trigonal Ni2Pt [P-3m1, no. 164]
functional: DFT (PBEsol)
conventional cell volume: 36.86 Å³
number of atoms in the cell: 3